DFT results

Formula, Space group, Case, Functional, Sommerfeld coefficient γ [mJ/(mol K²)]
SrRu2SiP, I4mm, -, PBEsol+DMFT, 5.345
WPd4, I4/m, -, PBEsol+DMFT, 9.705
TiVCo4, F-43m, -, PBEsol+DMFT, 50.022
1T-VS2, P-3m1, at 1.5 GPa, PBEsol+DMFT, 7.134
Hf2MoPd, Fm-3m, -, PBEsol+DMFT, 4.184
Co8ZnCdSi6, R3, -, PBEsol+DMFT, 56.19
Zr2MoAu, P4/mmm, -, PBEsol+DMFT, 8.044
Ti2WP2, P4/mbm, -, PBEsol+DMFT, 7.810
CuWS4, P2/c, 2 GPa, PBEsol+DMFT, 8.124
PtNi3, I4/mmm, "(100) surface, 5.4 Å film", PBEsol+DMFT, 107.92
ZrTiGe, P-62m, 10 GPa, PBEsol+DMFT, 4.728
V2Co4PtGeSi4, I4mm, -, PBEsol+DMFT, 38.15